Simulation summary

W₂CuYO₈ [P2/c] by r2SCAN0 => volume of the unit cell (24 atoms) 291.8 Å³
cubic TaN by r2SCAN+D3 => volume of the unit cell 84.16 Å³, number of atoms in the cell 8